hexagonal LiTmSn (space group P6_3mc, #186); r2SCAN meta-GGA (remark: metallic, and in good metals electrons carry most of the heat); bulk/shear modulus ratio 1.24; longitudinal sound velocity 4.10 km/s; speed of sound (transverse waves) 2.56 km/s; mean sound speed 2.82 km/s; Debye temperature 298 K; κ_min 0.65 W m⁻¹ K⁻¹
orthorhombic Cr2MnC (space group Cmcm, #63); r2SCAN meta-GGA (remark: metallic, and in good metals electrons carry most of the heat); bulk/shear modulus ratio 1.15; longitudinal sound velocity 6.81 km/s; speed of sound (transverse waves) 4.32 km/s; mean sound speed 4.75 km/s; Debye temperature 652 K; κ_min 1.8 W m⁻¹ K⁻¹
Ti3CBi (space group Cmcm); r2SCAN meta-GGA (remark: metallic, and in good metals electrons carry most of the heat); bulk/shear modulus ratio 2.12; longitudinal sound velocity 5.10 km/s; speed of sound (transverse waves) 2.74 km/s; mean sound speed 3.06 km/s; Debye temperature 361 K; κ_min 0.92 W m⁻¹ K⁻¹
hexagonal ZrCrGe (space group P-62m, #189); r2SCAN meta-GGA (remark: metallic, and in good metals electrons carry most of the heat); bulk/shear modulus ratio 1.42; longitudinal sound velocity 5.87 km/s; speed of sound (transverse waves) 3.54 km/s; mean sound speed 3.91 km/s; Debye temperature 454 K; κ_min 1.1 W m⁻¹ K⁻¹
rhombohedral W2Cr3Fe (space group R-3m, #166); r2SCAN meta-GGA (remark: metallic, and in good metals electrons carry most of the heat); bulk/shear modulus ratio 2.68; longitudinal sound velocity 5.74 km/s; speed of sound (transverse waves) 2.87 km/s; mean sound speed 3.22 km/s; Debye temperature 409 K; κ_min 1.2 W m⁻¹ K⁻¹
Y3Sc (space group Imm2); r2SCAN meta-GGA (remark: metallic, and in good metals electrons carry most of the heat); bulk/shear modulus ratio 1.51; longitudinal sound velocity 4.45 km/s; mean sound speed 2.92 km/s; κ_min 0.54 W m⁻¹ K⁻¹
tetragonal Hf6MoAl (space group I4/mmm, #139); r2SCAN meta-GGA (remark: metallic, and in good metals electrons carry most of the heat); bulk/shear modulus ratio 2.08; longitudinal sound velocity 4.05 km/s; speed of sound (transverse waves) 2.19 km/s; mean sound speed 2.45 km/s; Debye temperature 267 K; κ_min 0.63 W m⁻¹ K⁻¹
LaOS (space group Cmce); r2SCAN meta-GGA; bulk/shear modulus ratio 2.18; longitudinal sound velocity 5.32 km/s; speed of sound (transverse waves) 2.84 km/s; mean sound speed 3.17 km/s; Debye temperature 350 K; κ_min 0.84 W m⁻¹ K⁻¹
tetragonal Zr5Ge4 (space group P4_12_12, #92); r2SCAN meta-GGA (remark: metallic, and in good metals electrons carry most of the heat); bulk/shear modulus ratio 1.70; longitudinal sound velocity 5.75 km/s; speed of sound (transverse waves) 3.30 km/s; mean sound speed 3.67 km/s; Debye temperature 407 K; κ_min 0.96 W m⁻¹ K⁻¹
YPdP (space group P63/mmc); r2SCAN meta-GGA (remark: metallic, and in good metals electrons carry most of the heat); bulk/shear modulus ratio 2.46; longitudinal sound velocity 5.32 km/s; speed of sound (transverse waves) 2.73 km/s; mean sound speed 3.06 km/s; Debye temperature 343 K; κ_min 0.85 W m⁻¹ K⁻¹
orthorhombic NiPd3 (space group Pnnm, #58); r2SCAN meta-GGA (remark: metallic, and in good metals electrons carry most of the heat); bulk/shear modulus ratio 2.82; longitudinal sound velocity 4.87 km/s; speed of sound (transverse waves) 2.39 km/s; mean sound speed 2.68 km/s; Debye temperature 330 K; κ_min 0.92 W m⁻¹ K⁻¹
ullmannite-type BiIrS; r2SCAN meta-GGA; bulk/shear modulus ratio 1.68; longitudinal sound velocity 4.50 km/s; speed of sound (transverse waves) 2.59 km/s; mean sound speed 2.88 km/s; Debye temperature 317 K; κ_min 0.74 W m⁻¹ K⁻¹
monoclinic CaLa2PtO6 (space group P2_1/c, #14); r2SCAN meta-GGA; bulk/shear modulus ratio 2.61; longitudinal sound velocity 5.59 km/s; speed of sound (transverse waves) 2.81 km/s; mean sound speed 3.16 km/s; Debye temperature 392 K; κ_min 1.1 W m⁻¹ K⁻¹
tetragonal TiMnCu4Zn2 (space group P4/mmm, #123); r2SCAN meta-GGA (remark: metallic, and in good metals electrons carry most of the heat); bulk/shear modulus ratio 2.67; longitudinal sound velocity 5.05 km/s; speed of sound (transverse waves) 2.52 km/s; mean sound speed 2.83 km/s; Debye temperature 359 K; κ_min 1.0 W m⁻¹ K⁻¹
monoclinic Ca3In4Al2 (space group C2/m, #12); r2SCAN meta-GGA (remark: metallic, and in good metals electrons carry most of the heat); bulk/shear modulus ratio 1.45; longitudinal sound velocity 4.12 km/s; speed of sound (transverse waves) 2.47 km/s; mean sound speed 2.73 km/s; Debye temperature 275 K; κ_min 0.58 W m⁻¹ K⁻¹
orthorhombic Ta6WFe5 (space group Cmmm, #65); r2SCAN meta-GGA (remark: metallic, and in good metals electrons carry most of the heat); bulk/shear modulus ratio 2.32; longitudinal sound velocity 4.71 km/s; speed of sound (transverse waves) 2.46 km/s; mean sound speed 2.75 km/s; Debye temperature 334 K; κ_min 0.89 W m⁻¹ K⁻¹